First-principles data

Within DFT-r2SCAN, Zr<sub>5</sub>Ru<sub>4</sub>Cu intermetallic [P4/mmm] is found to have a resistivity times mean free path along worst axis of 31.7 ×10⁻¹⁶ Ω m².

Within DFT-r2SCAN, Sc<sub>4</sub>Pt<sub>2</sub>CuAu intermetallic [R-3m] is found to have a resistivity times mean free path along worst axis of 11.7 ×10⁻¹⁶ Ω m².

SrCa5 [Amm2] was studied in DFT-r2SCAN, where its resistivity times mean free path along worst axis equals 98.9 ×10⁻¹⁶ Ω m² and its spin polarisation of current equals -48 %.

Within DFT-r2SCAN, Hf<sub>3</sub>Fe<sub>2</sub>Zn<sub>3</sub> intermetallic [P-62m] is found to have a resistivity times mean free path along worst axis of 43.6 ×10⁻¹⁶ Ω m² and a spin polarisation of current of 35 %.

Within r2SCAN+rVV10, indium telluride (In<sub>3</sub>Te<sub>4</sub>) [C2/m] is found to have a resistivity times mean free path along worst axis of 121 ×10⁻¹⁶ Ω m².

Ba<sub>2</sub>MgZn<sub>4</sub>In<sub>3</sub> intermetallic [P-4m2] was studied in DFT-r2SCAN, where its resistivity times mean free path along worst axis equals 21.4 ×10⁻¹⁶ Ω m².

titanium rhodium silicide (Ti<sub>3</sub>RhSi<sub>3</sub>) [Cmcm] was studied in DFT-r2SCAN, where its resistivity times mean free path along worst axis equals 33.1 ×10⁻¹⁶ Ω m².

FeAl<sub>5</sub> intermetallic [Pmma] was studied in DFT-r2SCAN, where its resistivity times mean free path along worst axis equals 38.1 ×10⁻¹⁶ Ω m².

Within DFT-r2SCAN, yttrium ruthenium rhodium phosphide (YRuRhP<sub>2</sub>) [I-4m2] is found to have a resistivity times mean free path along worst axis of 18.8 ×10⁻¹⁶ Ω m².

scandium molybdenum gallium carbide (Sc<sub>2</sub>Mo<sub>4</sub>Ga<sub>3</sub>C<sub>3</sub>) [C2/c] was studied in DFT-r2SCAN, where its resistivity times mean free path along worst axis equals 29.1 ×10⁻¹⁶ Ω m².

La<sub>2</sub>Ni<sub>7</sub>Ga<sub>12</sub> intermetallic [P-6] was studied in DFT-r2SCAN, where its resistivity times mean free path along worst axis equals 57.8 ×10⁻¹⁶ Ω m².

Within r2SCAN+rVV10, Ba<sub>2</sub>CuF<sub>2</sub>Te<sub>2</sub> [P-4m2] is found to have a resistivity times mean free path along worst axis of 454 ×10⁻¹⁶ Ω m².

Within DFT-r2SCAN, SrMg2Sn [P4/nmm] is found to have a resistivity times mean free path along worst axis of 508 ×10⁻¹⁶ Ω m².

Sc4CuZn2Ga [R-3m] was studied in DFT-r2SCAN, where its resistivity times mean free path along worst axis equals 13.8 ×10⁻¹⁶ Ω m².

Within DFT-r2SCAN, SrCa2RhIn [P4/mmm] is found to have a resistivity times mean free path along worst axis of 32.2 ×10⁻¹⁶ Ω m² and a spin polarisation of current of -11 %.

Within DFT-r2SCAN, Nb<sub>5</sub>Pd intermetallic [Cmmm] is found to have a resistivity times mean free path along worst axis of 10.4 ×10⁻¹⁶ Ω m².

scandium tungsten zinc carbide (Sc<sub>4</sub>W<sub>2</sub>Zn<sub>3</sub>C<sub>3</sub>) [C2/c] was studied in DFT-r2SCAN, where its resistivity times mean free path along worst axis equals 33.7 ×10⁻¹⁶ Ω m².

Within DFT-r2SCAN, Mg<sub>3</sub>Au<sub>2</sub>Ga<sub>4</sub> intermetallic [C2/m] is found to have a resistivity times mean free path along worst axis of 17.2 ×10⁻¹⁶ Ω m².

Within DFT-r2SCAN, Mg<sub>2</sub>AgSn intermetallic [P4/mmm] is found to have a resistivity times mean free path along worst axis of 9.96 ×10⁻¹⁶ Ω m².

NbPdAu2 [P4/mmm] was studied in DFT-r2SCAN, where its resistivity times mean free path along worst axis equals 13.3 ×10⁻¹⁶ Ω m².

AlCuGa<sub>2</sub>Ir<sub>2</sub>Ti<sub>3</sub> [Amm2] was studied in DFT-r2SCAN, where its resistivity times mean free path along worst axis equals 113 ×10⁻¹⁶ Ω m².

Within DFT-r2SCAN, PRh<sub>2</sub>SiYb [I4mm] is found to have a resistivity times mean free path along worst axis of 17.7 ×10⁻¹⁶ Ω m².

Within DFT-r2SCAN, La<sub>8</sub>Mg intermetallic [I4/mmm] is found to have a resistivity times mean free path along worst axis of 19.6 ×10⁻¹⁶ Ω m².

Within DFT-r2SCAN, Ca<sub>8</sub>Pd<sub>3</sub>Au<sub>2</sub> intermetallic [Cmmm] is found to have a resistivity times mean free path along worst axis of 31.1 ×10⁻¹⁶ Ω m².

Sc<sub>2</sub>IrAu intermetallic [P4/mmm] was studied in DFT-r2SCAN, where its resistivity times mean free path along worst axis equals 16.3 ×10⁻¹⁶ Ω m².

MgIr2Ga [P4/mmm] was studied in DFT-r2SCAN, where its resistivity times mean free path along worst axis equals 13.1 ×10⁻¹⁶ Ω m².

VPd<sub>3</sub>Pt<sub>4</sub> intermetallic [I4/mmm] was studied in DFT-r2SCAN, where its resistivity times mean free path along worst axis equals 16.8 ×10⁻¹⁶ Ω m².

TaCoGa intermetallic [P-62m] was studied in DFT-r2SCAN, where its resistivity times mean free path along worst axis equals 257 ×10⁻¹⁶ Ω m² and its spin polarisation of current equals 90 %.

SrPd2Al3 [P6/mmm] was studied in DFT-r2SCAN, where its resistivity times mean free path along worst axis equals 20.6 ×10⁻¹⁶ Ω m².

Ti<sub>5</sub>Pt<sub>4</sub>Au intermetallic [P4/mmm] was studied in DFT-r2SCAN, where its resistivity times mean free path along worst axis equals 14.6 ×10⁻¹⁶ Ω m².

Ca3Ni2Al7 [R-3m] was studied in DFT-r2SCAN, where its resistivity times mean free path along worst axis equals 18.1 ×10⁻¹⁶ Ω m².

Within DFT-r2SCAN, Zr<sub>2</sub>Zn<sub>16</sub>In intermetallic [R3m] is found to have a resistivity times mean free path along worst axis of 22.6 ×10⁻¹⁶ Ω m².